{"formula": "rhombohedral Al7N2P3As2", "sg": "No. 160", "xc": "PBEsol", "unit cell volume (hexagonal axes) [Å³]": 756.7, "number of atoms in the cell": 42}
{"formula": "SnO", "sg": "Pca21", "xc": "r²SCAN+rVV10", "unit cell volume (8 atoms) [Å³]": 152.2}
{"formula": "tetragonal HfNbGe2Sb2", "sg": "No. 99", "xc": "r²SCAN", "unit cell volume (6 atoms) [Å³]": 119.5}
{"formula": "tetragonal TiGa2Ge", "sg": "No. 139", "xc": "r²SCAN", "unit cell volume [Å³]": 124.5, "number of atoms in the cell": 8}
{"formula": "monoclinic AgOCN (silver cyanate)", "sg": "No. 11", "xc": "rev-vdW-DF2", "unit cell volume [Å³]": 122.2, "number of formula units Z": 2}
{"formula": "N-phase sodium niobate", "xc": "PET-OMAD-S (machine-learned potential)", "unit cell volume (hexagonal axes) [Å³]": 359.5, "number of formula units Z": 6, "volume per atom [Å³]": 11.98}
{"formula": "Lu5Ge3", "sg": "P63/mcm", "xc": "r²SCAN+rVV10", "unit cell volume (Z = 2) [Å³]": 359.5}
{"formula": "rhombohedral CdInBiSe", "sg": "No. 160", "xc": "PBEsol", "unit cell volume (hexagonal axes) [Å³]": 393.6, "number of formula units Z": 3}
{"formula": "orthorhombic SiSn", "sg": "No. 44", "xc": "r²SCAN", "unit cell volume [Å³]": 324.9, "number of formula units Z": 6}
{"formula": "cubic PtIrSi", "sg": "No. 216", "xc": "PBE", "unit cell volume [Å³]": 183.6, "number of formula units Z": 4}
{"formula": "rhombohedral Hg2TiI6", "sg": "No. 148", "xc": "vdW-DF3-opt2", "unit cell volume (hexagonal axes, Z = 3) [Å³]": 956.6}
{"formula": "rhombohedral SnZnSeTe", "sg": "No. 160", "xc": "PET-OMAD-S (machine-learned potential)", "unit cell volume (hexagonal axes, Z = 3) [Å³]": 291.6, "volume per atom [Å³]": 24.30}
{"formula": "cubic WCo7", "sg": "No. 225", "xc": "r²SCAN", "unit cell volume [Å³]": 356.2, "number of atoms in the cell": 32}
{"formula": "Zr2Nb6Mn9Be2", "sg": "P-6m2", "xc": "r²SCAN", "unit cell volume (Z = 1) [Å³]": 288.8}
{"formula": "monoclinic Pt3NiTi2Si2", "sg": "No. 6", "xc": "PBE", "unit cell volume [Å³]": 119.3, "number of formula units Z": 1}
{"formula": "zincblende silver chloride", "xc": "RPBE", "unit cell volume (8 atoms) [Å³]": 239.9}
{"formula": "orthorhombic GaAl3Sb2As2", "sg": "No. 38", "xc": "r²SCAN", "unit cell volume [Å³]": 415.6, "number of formula units Z": 2, "volume per atom [Å³]": 25.98}
{"formula": "rhombohedral BaRhAg2", "sg": "No. 166", "xc": "BEEF-vdW", "unit cell volume (hexagonal axes, Z = 3) [Å³]": 318.3}
{"formula": "cubic LiScAuGa", "sg": "No. 216", "xc": "r²SCAN", "unit cell volume [Å³]": 259.7, "number of formula units Z": 4}
{"formula": "RuZn3", "sg": "I4/mmm", "xc": "r²SCAN", "unit cell volume [Å³]": 108.3, "number of formula units Z": 2}
{"formula": "ZnCd2HgS4", "sg": "I-42m", "xc": "PBEsol", "unit cell volume [Å³]": 374.7, "number of atoms in the cell": 16, "volume per atom [Å³]": 23.42}
{"formula": "monoclinic RbGeI2Br", "sg": "No. 8", "xc": "r²SCAN+rVV10", "unit cell volume [Å³]": 386.4, "number of formula units Z": 2}
{"formula": "trigonal Ca3O2Se", "sg": "No. 164", "xc": "LAK", "unit cell volume [Å³]": 106.2, "number of formula units Z": 1, "volume per atom [Å³]": 17.69}
{"formula": "trigonal Y2S2Te", "sg": "No. 164", "xc": "r²SCAN+D3(BJ)+SOC", "unit cell volume [Å³]": 131.1, "number of atoms in the cell": 5, "volume per atom [Å³]": 26.21}